Computed values

- FeCo5Ge6 (Cmmm): DFT (r2SCAN) unit cell volume (Z = 2) 330.5 Å³
- V2GaC (P63/mmc): r2SCAN+rVV10 unit cell volume (Z = 2) 93.52 Å³, volume per atom 11.69 Å³
- TiV2O4 (C2/m): r2SCAN+rVV10 unit cell volume (Z = 2) 142.5 Å³, volume per atom 10.18 Å³
- KBF4 (Pnma): DFT (r2SCAN) unit cell volume (24 atoms) 397.7 Å³